Q: What does r2SCAN+rVV10 give for NiO (Fm-3m)?
A: The net moment per formula unit is 0.00 μB.

Q: What does r2SCAN+rVV10 give for Bi2 Ga1 O5 (Cmc2$_{1}$, no. 36)?
A: The magnetic moment is 1.00 μB/formula unit.

Q: What does r2SCAN+U give for Li4 Mn1 Nb1 O12 W2 (P1, no. 1)?
A: The total magnetic moment is 0.00 μB per formula unit.

Q: What does r²SCAN give for In2 Te5 Zn2 (C2, no. 5)?
A: The magnetic moment is 0.00 μB per formula unit.

Task: estimate the r²SCAN result for Hf2 Pt9 V1 (P4/mmm, no. 123).
Answer: magnetic moment 1.66 μB per formula unit

Q: What does r²SCAN give for Gd1 Na1 O2 (I4$_{1}$/amd, no. 141) (remark: other calculations of this phase find no net moment)?
A: The magnetic moment is 7.0 μB/formula unit.

Q: What does r²SCAN give for Au1 In1 (P6$_{3}$/mmc, no. 194)?
A: The magnetic moment per formula unit is 0.00 μB.

Q: What does GGA-PBEsol give for Cr1 Pt6 Sn1 (P4/mmm, no. 123)?
A: The magnetic moment is 2.87 μB per formula unit.

Task: estimate the r2SCAN+rVV10 result for BiIrS3 (Pnma).
Answer: magnetic moment per formula unit 0.00 μB

Task: estimate the r²SCAN result for Ni3 Pt1 (I4/mmm, no. 139).
Answer: net moment 2.79 μB/formula unit

Task: estimate the r²SCAN result for B1 Co2 Ga1 (Amm2, no. 38).
Answer: total magnetic moment 0.00 μB/formula unit

Q: What does GGA-PBEsol give for Mn1 Ni4 Pd2 Pt1 (P4/mmm, no. 123) (remark: another spin order may be lower)?
A: The magnetic moment is 6.76 μB per formula unit.

Task: estimate the GGA-PBEsol result for IrP (iridium monophosphide) (P2$_{1}$/c, no. 14).
Answer: net magnetic moment 0.00 μB per formula unit

Task: estimate the r2SCAN+rVV10 result for K3PdF5 (C2/m).
Answer: magnetic moment 0.00 μB per formula unit

Task: estimate the r²SCAN result for BaLaMn2O6 (R32).
Answer: total magnetic moment 7.0 μB/formula unit

Q: What does r2SCAN+U give for MnV2TeO7 (P-1)?
A: The total magnetic moment per formula unit is 7.00 μB.

Q: What does r²SCAN give for ZnIn2Ga2O7 (P-6m2)?
A: The net magnetic moment is 0.00 μB/formula unit.

Q: What does r2SCAN+U give for Sr4NiRuO8 (Cmmm)?
A: The magnetic moment is 4.00 μB/formula unit.

Q: What does r2SCAN+rVV10 give for In1 Li2 Nb2 Rh2 Tl1 (P$\bar{4}$m2, no. 115)?
A: The magnetic moment per formula unit is 0.00 μB.

Task: estimate the r²SCAN result for Ni9 Sr1 (P$\bar{3}$, no. 147) (remark: the magnetic order is undecided).
Answer: net moment m per formula unit 0.00 μB

Task: estimate the r2SCAN+rVV10 result for Sb1 Te3 Tm2 (P$\bar{4}$m2, no. 115) (remark: 4f moments left out).
Answer: net moment per formula unit 0.00 μB

Q: What does r²SCAN give for Ac3 Zn8 (Immm, no. 71) (remark: the magnetic order is undecided)?
A: The net magnetic moment is 1.41 μB per formula unit.

Task: estimate the HSE06 result for GeO (germanium monoxide) (P2$_{1}$2$_{1}$2$_{1}$, no. 19).
Answer: magnetic moment 0.00 μB per formula unit

Q: What does r²SCAN give for Fe1 Mn2 Pt3 (P3m1, no. 156) (remark: not the ground state)?
A: The total spin moment is 11.58 μB/formula unit.